{"compound": "In3MgSr", "space_group": "I-4m2, no. 119", "method": "r²SCAN", "ρ(300 K) [μΩ cm]": 19.0}
{"compound": "InPd", "space_group": "P6/mmm, no. 191", "method": "r²SCAN", "ρ(300 K) [μΩ cm]": 11.3}
{"compound": "Mo2W4HfTa", "space_group": "P-4m2, no. 115", "method": "r²SCAN", "ρ(300 K) [μΩ cm]": 5.5}
{"compound": "Au3IrLa2Ge4", "space_group": "P4mm, no. 99", "method": "r²SCAN", "ρ(300 K) [μΩ cm]": 29.0}
{"compound": "ZrNbTiN3", "space_group": "P-3m1", "method": "r²SCAN", "remark": "doubtful", "ρ(300 K) [μΩ cm]": 97.6}
{"compound": "B2 HfRu", "space_group": "Pm-3m", "method": "PBEsol with spin–orbit coupling", "ρ(300 K) [μΩ cm]": 5.8}
{"compound": "Al2NiLi", "space_group": "Fm-3m, no. 225", "method": "r²SCAN", "ρ(300 K) [μΩ cm]": 4.9}
{"compound": "AlCu2W", "space_group": "P4mm, no. 99", "method": "GGA-PBEsol", "ρ(300 K) [μΩ cm]": 14.8}
{"compound": "Mg4LaSi3", "space_group": "P4/mmm", "system": "on the lattice of Mg4LaGa3", "method": "GGA-PBEsol", "ρ(300 K) [μΩ cm]": 34.5}
{"compound": "IrYPO", "space_group": "P4/nmm, no. 129", "method": "GGA-PBEsol", "ρ(300 K) [μΩ cm]": 41.0}
{"compound": "Pt2Te", "space_group": "P63/mmc, no. 194", "method": "r²SCAN", "ρ(300 K) [μΩ cm]": 15.0}
{"compound": "Ni3Mg2Si Laves phase", "method": "r²SCAN", "ρ(300 K) [μΩ cm]": 13.0}
{"compound": "Ni6NbSi", "space_group": "P-6m2, no. 187", "system": "in the unit cell of NbNi6Ga", "method": "r²SCAN", "ρ(300 K) [μΩ cm]": 20.9}
{"compound": "TaTi7C8", "space_group": "Fm-3m, no. 225", "method": "PBEsol with spin–orbit coupling", "ρ(300 K) [μΩ cm]": 14.0}
{"compound": "Nb2TaZrN4", "space_group": "P3m1, no. 156", "method": "r²SCAN", "ρ(300 K) [μΩ cm]": 35.5}
{"compound": "Zr2TaC3", "space_group": "C2/m", "method": "r²SCAN", "ρ(300 K) [μΩ cm]": 17.6}
{"compound": "La2SbTe", "space_group": "P4/mmm, no. 123", "method": "r²SCAN", "ρ(300 K) [μΩ cm]": 24.0}
{"compound": "MgPd2Hf", "space_group": "P63/mmc, no. 194", "method": "r²SCAN", "ρ(300 K) [μΩ cm]": 21.0}
{"compound": "ZnPdIrCa2", "space_group": "Imm2, no. 44", "method": "PBEsol with spin–orbit coupling", "ρ(300 K) [μΩ cm]": 15.0}
{"compound": "RuTcZr2", "space_group": "Fm-3m, no. 225", "method": "r²SCAN", "ρ(300 K) [μΩ cm]": 4.3}
{"compound": "GaZr4GeC2", "space_group": "P-6m2, no. 187", "method": "GGA-PBEsol", "ρ(300 K) [μΩ cm]": 25.4}
{"compound": "Al4NiRu3", "space_group": "Pmmm, no. 47", "method": "r²SCAN", "ρ(300 K) [μΩ cm]": 9.4}
{"compound": "RhNiP", "space_group": "P4/nmm", "method": "GGA-PBEsol", "ρ(300 K) [μΩ cm]": 16.2}
{"compound": "AlPdZrMg", "space_group": "F-43m, no. 216", "system": "in the unit cell of MgZrPdZn", "method": "GGA-PBEsol", "ρ(300 K) [μΩ cm]": 51.2}
{"compound": "Sc3InO", "space_group": "Pm-3m", "method": "r²SCAN", "ρ(300 K) [μΩ cm]": 33.0}
{"compound": "MgSc2Zn", "space_group": "P4mm", "method": "GGA-PBEsol", "ρ(300 K) [μΩ cm]": 42.5}
{"compound": "Sn2GaAgBa", "space_group": "I4mm, no. 107", "method": "r²SCAN", "ρ(300 K) [μΩ cm]": 23.0}
{"compound": "Mo2GeSi3", "space_group": "P4mm, no. 99", "method": "r²SCAN", "ρ(300 K) [μΩ cm]": 18.2}
{"compound": "MoNiP2", "space_group": "P63/mmc", "method": "r²SCAN", "ρ(300 K) [μΩ cm]": 22.0}
{"compound": "hexagonal MnPtGa", "space_group": "P63/mmc", "method": "GGA-PBEsol", "ρ(300 K) [μΩ cm]": 13.0}
{"compound": "spinel Zr2CuS4", "method": "r²SCAN", "ρ(300 K) [μΩ cm]": 63.0}
{"compound": "TaTiW2", "space_group": "Imm2", "method": "GGA-PBEsol", "ρ(300 K) [μΩ cm]": 13.6}